First-principles data

* (310)-oriented BOs$_{3}$U surface (space group Pm$\bar{3}$m, #221): DFT (PBEsol) work function Φ 4.48 eV
* Ag$_{2}$F$_{6}$MgSr (space group P2$_{1}$/c, #14), conduction electrons: r²SCAN + SOC Seebeck coefficient α for a doping density of 1e+18/cm³ at 600 K -499 μV/K, Seebeck coefficient α for a doping density of 1e+19/cm³ at 600 K -303 μV/K, Seebeck coefficient α for a doping density of 1e+20/cm³ at 600 K -128 μV/K